Simulation summary

crystal, space group, theory, volume of the unit cell (8 atoms) [Å³], volume per atom [Å³]
Sn4SSe2Te, P4/mmm, DFT (PBEsol), 215.4, 26.93